When BaAl4Se7 (space group Pc) is calculated with r²SCAN+rVV10, the hole band mass in a direction inclined at 10° to [100] is 1.6 m₀, the m_h* (∥ b) is 1.9 m₀ and the valence-band hole effective mass at an angle of 10° to the reciprocal axis c* is 6.3 m₀. When FeTlS2 (space group C2/m) is calculated with r²SCAN, the m_h* (∥ b) is 1.2 m₀, the effective mass of holes in the a direction is 1.6 m₀ and the hole effective mass perpendicular to the ab plane is 8.0 m₀. When CrN (space group P6_3/mmc) is calculated with r²SCAN, the m_h (∥ ab) is 2.6 m₀ and the c-axis hole effective mass is 2.9 m₀. We ran r²SCAN+rVV10 on ZnLuCsSe3 (space group Cmcm) and found that its effective mass of holes in the a direction is 0.25 m₀, its c-axis hole effective mass is 1.6 m₀ and its m_h* (∥ b) is 4.8 m₀. We ran r²SCAN on BaCdPH (space group R-3m) and found that its m_h (∥ ab) is 0.35 m₀ and its c-axis hole effective mass is 3.8 m₀. We ran r²SCAN on Bi2O2S (space group Pnnm) and found that its c-axis hole effective mass is 0.48 m₀, its effective mass of holes in the a direction is 1.3 m₀ and its m_h* (∥ b) is 30 m₀. We ran r²SCAN+rVV10 on Na3CmI6 (space group C2) and found that its valence-band hole effective mass at an angle of 2° to the reciprocal axis c* is 0.91 m₀, its hole band mass in a direction inclined at 2° to [100] is 2.0 m₀ and its m_h* (∥ b) is 2.2 m₀. When C7H10N6O8 (space group C2/c) is calculated with r²SCAN+rVV10, the effective mass of holes at an angle of 21° to [101] is 3.3 m₀, the m_h* (∥ b) is 9.7 m₀ and the m* of holes at 23° from the c-axis is 47 m₀. We ran r²SCAN+rVV10 on C8H4Cu2IN5 (space group C2/c) and found that its m_h* (∥ b) is 6.0 m₀ and its effective mass of holes at an angle of 12° to [101] is 44 m₀. We ran r²SCAN+rVV10 on LiK2CsBr4 (space group Cmcm) and found that its effective mass of holes in the a direction is 1.7 m₀ and its m_h* (∥ b) is 21 m₀. We ran r²SCAN on AcK2RbF6 (space group C2/m) and found that its m_h* (⊥ bc plane) is 8.6 m₀ and its c-axis hole effective mass is 49 m₀. We ran r²SCAN+rVV10 on Rb6H2ICl3 (space group C2/m) and found that its m_h* (∥ b) is 4.5 m₀. When U2O(PO4)2 (space group Cmce) is calculated with r²SCAN+U, the effective mass of holes in the a direction is 8.3 m₀. When CuZnSe2O6 (space group P2_1/c) is calculated with r²SCAN, the m* of holes at 5° from the normal to (100) is 1.8 m₀, the m* of holes at 5° from the c-axis is 6.6 m₀ and the m_h* (∥ b) is 7.0 m₀. We ran r²SCAN on A-type Sm2O3 and found that its m_h (∥ ab) is 2.2 m₀ and its c-axis hole effective mass is 0.94 m₀. We ran r²SCAN+rVV10 on In2PbBr2Cl2 (space group C2/m) and found that its m* of holes at 4° from the normal to (100) is 0.28 m₀, its m* of holes at 4° from the c-axis is 3.4 m₀ and its m_h* (∥ b) is 3.8 m₀. We ran r²SCAN on La3YbCu2O8 (space group P4mm) and found that its m_h (∥ ab) is 0.37 m₀. We ran r²SCAN on Ra2NdCu2NbO8 (space group P4/mmm) and found that its m_h (∥ ab) is 0.41 m₀. When C6H16F6N2OTi (space group P-1) is calculated with r²SCAN+rVV10, the hole band mass in a direction inclined at 10° to [100] is 47 m₀. We ran r²SCAN on RhCs3F7 (space group P4/mbm) and found that its c-axis hole effective mass is 27 m₀. We ran r²SCAN+rVV10 on C4H5F2NO2 (space group P2_1/c) and found that its m_h* (∥ b) is 4.3 m₀ and its c-axis hole effective mass is 31 m₀. When MnBa2Se3 (space group Cmcm) is calculated with r²SCAN+rVV10, the c-axis hole effective mass is 1.9 m₀, the m_h* (∥ b) is 5.0 m₀ and the effective mass of holes in the a direction is 15 m₀. We ran r²SCAN+rVV10 on U3AgK3S8 (space group R-3m) and found that its m_h (∥ ab) is 3.5 m₀. We ran r²SCAN on ReRbCs4O6 (space group C2/m) and found that its effective mass of holes at an angle of 8° to [101] is 3.8 m₀, its m_h* (∥ b) is 7.7 m₀ and its effective mass of holes at an angle of 11° to [10−1] is 11 m₀. When PaCuTlTe3 (space group Cmcm) is calculated with r²SCAN+rVV10, the effective mass of holes in the a direction is 47 m₀. We ran r²SCAN+U on Al3NiLa4O12 (space group I4/mmm) and found that its m_h (∥ ab) is 1.5 m₀. When C9H21AuBr5P (space group Cc) is calculated with r²SCAN+rVV10, the m* of holes at 14° from the c-axis is 7.1 m₀, the m* of holes at 14° from the normal to (100) is 15 m₀ and the m_h* (∥ b) is 21 m₀. We ran r²SCAN+rVV10 on ZnMgLa2Te5 (space group Cmc2_1) and found that its m_h* (∥ b) is 0.39 m₀, its c-axis hole effective mass is 1.1 m₀ and its effective mass of holes in the a direction is 1.4 m₀. When Cs6HBr5 (space group C2/m) is calculated with r²SCAN+rVV10, the effective mass of holes at an angle of 6° to [10−1] is 22 m₀. When IrK3O4 (space group I4/mmm) is calculated with r²SCAN, the m_h (∥ ab) is 12 m₀ and the c-axis hole effective mass is 4.4 m₀. When CdGe3Br8 (space group R-3m) is calculated with r²SCAN+rVV10, the m_h (∥ ab) is 2.0 m₀ and the c-axis hole effective mass is 2.1 m₀. We ran r²SCAN on Ba2O(SO4) (space group C2/m) and found that its m_h* (∥ b) is 1.2 m₀.